First-principles data

ZrPd2In (space group P4/mmm) by GGA-PBEsol -> volume of the unit cell 71.82 Å³, number of formula units Z 1
Li3NbO4 (space group I-42m) by GGA-PBEsol -> volume of the unit cell 180.9 Å³, number of formula units Z 2
Sn3GeSe8 (space group P2/m) by rev-vdW-DF2 -> volume of the unit cell (12 atoms) 304.9 Å³, volume per atom 25.41 Å³
Ba2ZnO3 (space group Cmc21) by GGA-PBEsol -> volume of the unit cell 425.4 Å³, number of formula units Z 4
Hf4Pt3NiGe4 (space group R3m) by PET-OMat-S (machine-learned potential) -> volume of the unit cell (hexagonal axes, 36 atoms) 681.8 Å³, volume per atom 18.94 Å³
(POCl3)2(Cl2) (space group P-1) by r²SCAN+D4 -> volume of the unit cell (12 atoms) 316.0 Å³, volume per atom 26.33 Å³
Ga4N3P (space group Amm2) by GFN1-xTB (tight binding) -> volume of the unit cell (Z = 2) 247.2 Å³, volume per atom 15.45 Å³
MgCd2ZnS4 (space group I-4) by PET-OMat-S (machine-learned potential) -> volume of the unit cell (16 atoms) 380.3 Å³
MoSi2 (space group P6222) by r²SCAN -> volume of the unit cell 239.9 Å³, number of atoms in the cell 18
TiMoP (space group P-62m) by r²SCAN -> volume of the unit cell (9 atoms) 128.5 Å³
BePbZn2S4 (space group I-42m) by B3LYP+SOC -> volume of the unit cell (Z = 2) 351.7 Å³
Ga3Ge2 (space group P4/mbm) by PET-OMat-S (machine-learned potential) (remark: doubtful: it relaxed to a cell whose proportions differ from the given one's by over 8%) -> volume of the unit cell 201.9 Å³, number of formula units Z 2
Ti3Sn (space group Pm-3n) by HSE03 -> volume of the unit cell 142.2 Å³, number of formula units Z 2
In2GeSe (space group P-4m2) by r²SCAN -> volume of the unit cell (Z = 1) 118.5 Å³
NbSeBr3 (space group P2/c) by r²SCAN+rVV10 -> volume of the unit cell 566.0 Å³, number of formula units Z 4
CdMgSSe (space group Pmn21) by GGA-PBEsol -> volume of the unit cell 202.6 Å³, number of formula units Z 2